Calculated properties

CaCu₆Zn₆ (No. 71) by r²SCAN -> energy above hull 12 meV/atom, cohesive energy 2.79 eV/atom, states at Fermi level 0.30 per eV per atom, unenhanced Sommerfeld coefficient 9.2 mJ/(mol K²), density 7.43 g/cm³
Al₃Ir₂RhZr₃ (No. 189) by r²SCAN -> energy above hull 21 meV/atom, cohesive energy 6.27 eV/atom, states at Fermi level 0.46 per eV per atom, unenhanced Sommerfeld coefficient 9.81 mJ/(mol K²), density 9.01 g/cm³, formation energy with spin-orbit coupling -0.987 eV/atom
Bi₂GeHf₆ (No. 189) by r²SCAN -> energy above hull 18 meV/atom, cohesive energy 5.54 eV/atom, states at Fermi level 0.37 per eV per atom, unenhanced Sommerfeld coefficient 7.83 mJ/(mol K²), density 13.22 g/cm³, formation energy with spin-orbit coupling -0.346 eV/atom
Ni₂Rh₇Sr₃ (No. 166) by r²SCAN -> energy above hull 23 meV/atom, cohesive energy 4.58 eV/atom, states at Fermi level 0.84 per eV per atom, unenhanced Sommerfeld coefficient 23.8 mJ/(mol K²), density 8.65 g/cm³